Calculated properties

MgAgCl4 (#14) was studied in r²SCAN+rVV10, where its per-atom electron population of the occupied Ag(4d) states equals 9.5, its VBM-referenced center of mass of the occupied Ag 4d partial DOS equals -3.21 eV, its per-atom electron population of the occupied Cl(3p) states equals 5.6 and its VBM-referenced center of mass of the occupied Cl 3p partial DOS equals -2.51 eV.
Al4NbLa (#216) was studied in MACE-MPA-0 (machine-learned potential), where its softest optical mode frequency at q = 0 (negative if unstable) equals 99.27 cm^-1.
Holes in strontium orthovanadate (Sr3V2O8) (#166) was studied in r²SCAN with spin–orbit coupling, where its Seebeck coefficient at 600 K and a carrier concentration of 1e+18 cm⁻³ equals 827 μV K⁻¹, its Seebeck coefficient at 600 K and a carrier concentration of 1e+19 cm⁻³ equals 628 μV K⁻¹, its Seebeck coefficient at 600 K and a carrier concentration of 1e+20 cm⁻³ equals 430 μV K⁻¹ and its Seebeck coefficient at 600 K and a carrier concentration of 1e+21 cm⁻³ equals 231 μV K⁻¹.
GeAs2Se4 (#166) was studied in r²SCAN+rVV10, where its distance to the convex hull equals 73 meV/atom, its crystal binding energy relative to isolated atoms equals 3.12 eV atom⁻¹ and its density equals 5.63 g cm⁻³.
Rb3Li2GaF9 (P-3m1) was studied in DFT-r2SCAN, where its real part ε1 of the complex permittivity for 633 nm light equals 1.6 and its imaginary part of the dielectric function at 633 nm equals 0.04.
Within DFT-HSE06, Cs2PbCrBr6 (I4/mmm) is found to have a theoretical VBM–CBM gap of 1.2 eV.
Within r²SCAN with spin–orbit coupling, V2ZnSrO7 (#14) is found to have a r²SCAN bandgap including SOC of 3.20 eV.
PaHCl2 (#160) was studied in r²SCAN+rVV10, where its net spin moment equals 0.5 μB per atom.
Within DFT-r2SCAN, Al2Ga2Co3 (#166) is found to have a stiffness matrix element C11 of 272 GPa, a stiffness matrix element C12 of 80.5 GPa, a stiffness matrix element C13 of 53.3 GPa, a stiffness matrix element C33 of 290 GPa, a stiffness matrix element C44 of 54.6 GPa and a stiffness matrix element C14 of -9.2 GPa.
LaAgCdAs2 (P3m1) was studied in SCAN, where its formation energy from the elements equals -0.8 eV atom⁻¹.
Within DFT-r2SCAN, HfGeTe (#129) (remark: metallic, and in good metals electrons carry most of the heat) is found to have an electronic thermal conductivity κe at 300 K estimated using the Wiedemann-Franz law of 45 W m-1 K-1, a ratio of bulk modulus to shear modulus of 1.21, a longitudinal sound velocity vL of 3.09 km/s, a transverse acoustic velocity of 1.94 km/s, a mean sound speed of 2.13 km/s, a Debye temperature of 221 K and a minimum lattice thermal conductivity κ_min of 0.47 W m-1 K-1.
Within DFT-r2SCAN, Ga2Na2O2SSe (#6) is found to have an effective mass of electrons of 0.28 m0.
Within r²SCAN+U, RbNpO11N3 (#167) is found to have an average volume per atom of 15 Å³ per atom.
Mn6OF11 (Amm2) was studied in r²SCAN+U, where its net magnetization equals 0.46 T and its spin polarisation at the Fermi level equals 100 %.
Within r²SCAN+rVV10, Cs4Ce3NdS8 (R-3m) is found to have a conduction-band effective mass parallel to the ab plane of 0.68 m0 and an electron effective mass me* along the c direction of 0.70 m0.
A ruthenium-on-iron substitution in Sn4Pt2Fe (#2) (1-in-4 replacement) was studied in DFT-HSE06, where its density of electronic states g(E) within roughly 0.4 eV on either side of the Fermi level equals 0.251 states/eV per atom, its spin polarisation in the vicinity of the Fermi level equals -1.83 %, its total spin magnetic moment of the cell equals 2.991 μ_B and its maximum local spin moment equals 3.223 μ_B.
A germanium-on-tantalum substitution in amorphous Ta2O5 (site-averaged) was studied in DFT-HSE06 (remark: this method missed its lab check; a learned potential made the glass; often inside a band), where its -2 → -3 charge transition level above the valence band top, atoms fixed in the relaxed structure of charge state -2 equals 4.83 eV and its vertical CTL (-2 → -3) depth from the CBM equals 0.06 eV.
Within r²SCAN+rVV10, Ta2B (101) grown on BaMg2Sb2 (10-11) is found to have a shortest film–substrate distance of 2.32 Å and an interface dipole potential step ΔV of 0.78 eV.
The (100) surface of K2NaTiOF5 (I4mm) (8.8 Å film) was studied in DFT-PBEsol, where its surface electron affinity χ equals 3.0 eV.
IrMnBaP2 (#119) was studied in DFT-r2SCAN, where its partial DOS of Ba 5d states at EF per eV and Ba atom equals 0.12, its partial DOS of Mn 3d states at EF per eV and Mn atom equals 0.57, its partial DOS of Ir 5d states at EF per eV and Ir atom equals 0.42 and its partial DOS of P 3p states at EF per eV and P atom equals 0.12.
Within DFT-HSE06, Hg4CdTeS4 (I-4) is found to have a theoretical direct band gap of 0.59 eV and a theoretical Eg (with SOC) of 0.50 eV.
Within DFT-HSE06, TiCaBaF7 (#14) is found to have a theoretical VBM–CBM gap of 3.5 eV.
Within DFT-r2SCAN, Y3RhPd2InSn2 (Amm2) is found to have a partial DOS of Y 4d states at EF per eV and Y atom of 0.62, a partial DOS of Rh 4d states at EF per eV and Rh atom of 0.36, a partial DOS of Pd 4d states at EF per eV and Pd atom of 0.11, a partial DOS of In 5s states at EF per eV and In atom of 0.018, a partial DOS of In 5p states at EF per eV and In atom of 0.48 and a partial DOS of Sn 5s states at EF per eV and Sn atom of 0.014.
Within r²SCAN+rVV10 with HSE06 band edges, TbNiSb (110) on top of Zn2SnO4 (100) [spinel (110)] (remark: 4f levels left out) is found to have a hole barrier from TbNiSb into Zn2SnO4 of 2.84 eV and an electron barrier from Zn2SnO4 into TbNiSb of 0.47 eV.